## GeAs2S2Te2 (I-4m2)
PBEsol results
conventional cell volume (Z = 2): 317.7 Å³

## Ti5Pd (P2/m)
r2SCAN results
conventional cell volume: 98.77 Å³
number of atoms in the cell: 6
volume per atom: 16.46 Å³

## Pt2SrPbO6 (P-6m2)
PBEsol results
conventional cell volume (Z = 1): 140.0 Å³

## As4Se5 (P21/m)
r2SCAN+D3(BJ) results
conventional cell volume: 501.8 Å³
number of atoms in the cell: 18

## FeCu2RbO3 (Pnma)
PBE+U results
conventional cell volume: 485.0 Å³
number of formula units Z: 4
volume per atom: 17.32 Å³

## hexagonal diamond Sn (P63/mmc)
LDA results
conventional cell volume (4 atoms): 134.5 Å³
volume per atom: 33.62 Å³

## Cu4KAsS4 (P21)
vdW-DF3-opt2 results
conventional cell volume: 384.2 Å³
number of formula units Z: 2

## PtKAs (P213)
r2SCAN results
conventional cell volume (12 atoms): 299.4 Å³
volume per atom: 24.95 Å³